Simulation summary

Within the Bethe-Salpeter equation for an X-ray absorption spectrum (on r2SCAN's bands), GaAlN2 in P3m1 (remark: at one of N's 2 sites) is found to have a BSE-calculated cross-section σ at the first peak of the nitrogen K-edge NEXAFS spectrum of 2.71 Mb.